compound	symmetry	case	functional	remark	result
BaHfF6	#225	-	DFT-r2SCAN	-	E_f -4.12 eV atom⁻¹
ordered Mg2RhSn0.5Si0.5	#187	119Sn Mössbauer parameters	DFT-r2SCAN	-	Sn Mössbauer isomer shift with respect to CaSnO3 or SnO2 1.71 mm/s; quadrupole splitting ΔEQ of Sn -2.39 mm/s; EFG Vzz (Sn) 28.8 ×10²¹ V/m²; EFG asymmetry (Sn) 0.00
TaRh2Pd	#123	-	DFT-r2SCAN	-	bare plasma frequency ωpl 4.64 eV; Fermi velocity vF (rms) 3.84 ×10⁵ m/s; ρλ 10.3 ×10⁻¹⁶ Ω m²; plasma frequency along the direction where it is lowest 4.45 eV; largest principal plasma frequency 4.72 eV; resistivity scaling figure of merit ρλ for the best axis 9.77 ×10⁻¹⁶ Ω m²
1L-HfS2 contacted by MoSi2(110)	-	-	r²SCAN+rVV10	-	unrelaxed work of separation W_sep 0.767 J/m2; height of the monolayer above the substrate surface 2.79 Å; WF of the contact 4.17 eV; change in E_vac after adding the 2D layer 0.882 eV
YOBr/GeI2 van der Waals heterostructure	-	-	r²SCAN+rVV10 with HSE06 band edges	-	conduction band offset (YOBr relative to GeI2) 1.43 eV
Y3Zn2Al	#123	-	DFT-r2SCAN	-	PDOS(EF) of yttrium 4d orbitals per eV per atom of Y 1.09; PDOS(EF) of zinc 3d orbitals per eV per atom of Zn 0.022; PDOS(EF) of aluminum 3p orbitals per eV per atom of Al 0.30
Zr3B4	#71	-	DFT-r2SCAN	-	average imaginary part of the interband relative permittivity (800–2500 nm) 22
LaPtAs	#109	-	DFT-PBEsol	-	density of states within about 0.2 eV of the Fermi energy 0.486 states/eV per atom
SrAg2Zn3	#191	-	DFT-r2SCAN	-	⟨q_Bader⟩(Sr) 1.37 e; ⟨q_Bader⟩(Ag) -0.53 e; ⟨q_Bader⟩(Zn) -0.10 e
GeBr2F10	#14	-	r²SCAN+rVV10	-	B/G ratio 2.29; longitudinal sound velocity vL 2.94 km s⁻¹; shear wave velocity 1.55 km s⁻¹; mean acoustic wave velocity 1.73 km s⁻¹; Debye temp. 213 K; minimal lattice thermal conductivity (k_min) 0.57 W/mK
film of trigonal PtSe2(0001) on SiO2(101) (P41212)	-	-	r²SCAN+rVV10	this method failed a lab check: work of separation	work per unit area to separate the interface into two free surfaces 0.772 J/m2
Ba3Se2S	#164	-	r²SCAN+rVV10 and r²SCAN	-	electron Fröhlich parameter αe 2.09; Eb (electron polaron) 54 meV; e⁻ polaron eff. mass 0.66 m0; Fröhlich α (holes) 2.77; binding energy of the hole polaron 72 meV; hole-polaron mass m_pol 1.5 m0
orthorhombic-I ZrO2	Pbca	Cl on O's site, site 8c at 0.13 0.71 0.37, in the growth that favours it most	r²SCAN with HSE06 band edges	further charges may be stable	formation energy ΔEf with the Fermi level at the center of the bandgap 0.61 eV
Ga5AlAs4N2	P3m1	-	DFT-PBEsol	-	elastic tensor component C33 185.2 GPa; elastic tensor component C44 37.78 GPa; Poisson's ratio (Voigt–Reuss–Hill average) 0.312; hardness (Vickers, empirical estimate) 5.383 GPa; vL (polycrystal) 5.003 km s⁻¹; polycrystalline shear wave velocity 2.612 km s⁻¹
film of SiO2(100) (P41212) on cubic BaSnO3(110)	-	-	r²SCAN+rVV10	-	smallest cross-interface atomic separation 1.62 Å; interface dipole potential 1.77 eV
Ba2Mn2O5	#55	-	r²SCAN+U	-	E_f -2.54 eV atom⁻¹